DFT results

With PBEsol, we obtain for LaAgSeSO8 (space group P3m1) (+2.4% biaxial strain in the (0001) plane, other dimensions held) a theoretical band-gap energy of 2.48 eV.

Calculations on NaCePuCl6 (space group P42nm) with r²SCAN+U yield a ΔE_hull of 58 meV atom⁻¹ and a calculated density of 3.66 g cm⁻³.

Calculations on TiW (space group Cmmm) with r²SCAN yield a calculated density of 12.02 g cm⁻³, a ΔE vs. competing phases of 68 meV atom⁻¹ and a cohesive energy per atom of 6.31 eV per atom.

Calculations on Si21.9Na12.1Al6.5O59.5 glass with r²SCAN+rVV10 (remark: a learned potential made the glass) yield a vibrational specific heat (harmonic, T = 100 K) of 0.326 kJ/(kg K), a vibrational specific heat (harmonic, T = 150 K) of 0.485 kJ/(kg K), a vibrational specific heat (harmonic, T = 200 K) of 0.612 kJ/(kg K), a vibrational specific heat (harmonic, T = 250 K) of 0.715 kJ/(kg K), a vibrational specific heat (harmonic, T = 300 K) of 0.800 kJ/(kg K) and a vibrational specific heat (harmonic, T = 400 K) of 0.926 kJ/(kg K).